{"compound": "Ru2ScBa3O9", "space_group": "P-3m1", "method": "r2SCAN meta-GGA", "shear modulus μ [GPa]": 99.5, "Young's modulus E [GPa]": 249, "Poisson's coefficient ν": 0.25, "ρ_calc [g/cm³]": 6.69, "K [GPa]": 167, "universal anisotropy factor AU": 0.02}
{"compound": "Ag2Te2Se", "space_group": "C2/m", "method": "r2SCAN+rVV10", "shear modulus μ [GPa]": 6.8, "Young's modulus E [GPa]": 19.7, "Poisson's coefficient ν": 0.45, "ρ_calc [g/cm³]": 7.07, "K [GPa]": 58.1, "universal anisotropy factor AU": 2.1}
{"compound": "Al2ZnTi3", "space_group": "P4/mmm", "method": "r2SCAN meta-GGA", "shear modulus μ [GPa]": 76.1, "Young's modulus E [GPa]": 188, "Poisson's coefficient ν": 0.23, "ρ_calc [g/cm³]": 4.58, "K [GPa]": 118, "universal anisotropy factor AU": 0.97}
{"compound": "Ru6Ta2B", "space_group": "Fm-3m", "method": "r2SCAN meta-GGA", "shear modulus μ [GPa]": 149, "Young's modulus E [GPa]": 383, "Poisson's coefficient ν": 0.29, "ρ_calc [g/cm³]": 13.2, "K [GPa]": 301, "universal anisotropy factor AU": 0.29}
{"compound": "Sr2Pt2Ga", "space_group": "C2/c", "method": "r2SCAN meta-GGA", "shear modulus μ [GPa]": 33.2, "Young's modulus E [GPa]": 86.5, "Poisson's coefficient ν": 0.30, "ρ_calc [g/cm³]": 8.98, "K [GPa]": 72.5, "universal anisotropy factor AU": 0.21}
{"compound": "Zn13Li6O16", "space_group": "P-43n", "method": "r2SCAN meta-GGA", "shear modulus μ [GPa]": 49, "Young's modulus E [GPa]": 131}
{"compound": "GdCu2", "space_group": "Imma", "method": "r2SCAN meta-GGA", "shear modulus μ [GPa]": 20.6, "Young's modulus E [GPa]": 57.2, "Poisson's coefficient ν": 0.39, "ρ_calc [g/cm³]": 8.78, "K [GPa]": 81.9, "universal anisotropy factor AU": 0.53}
{"compound": "WPtO4", "space_group": "P-1", "method": "r2SCAN+U", "shear modulus μ [GPa]": 51, "Young's modulus E [GPa]": 134}
{"compound": "Ir2HfMg", "space_group": "Fm-3m", "method": "r2SCAN meta-GGA", "shear modulus μ [GPa]": 108, "Young's modulus E [GPa]": 276}
{"compound": "YSrSe2F", "space_group": "P4/nmm", "method": "r2SCAN meta-GGA", "shear modulus μ [GPa]": 21.5, "Young's modulus E [GPa]": 57.4, "Poisson's coefficient ν": 0.34, "ρ_calc [g/cm³]": 4.83, "K [GPa]": 57.9, "universal anisotropy factor AU": 2.4}
{"compound": "GaCr3", "space_group": "Pm-3n", "method": "r2SCAN meta-GGA", "shear modulus μ [GPa]": 70.7, "Young's modulus E [GPa]": 169, "Poisson's coefficient ν": 0.20, "ρ_calc [g/cm³]": 6.53, "K [GPa]": 92.4, "universal anisotropy factor AU": 0.00}
{"compound": "SrCd2O3", "space_group": "C2/m", "method": "r2SCAN meta-GGA", "shear modulus μ [GPa]": 49, "Young's modulus E [GPa]": 131}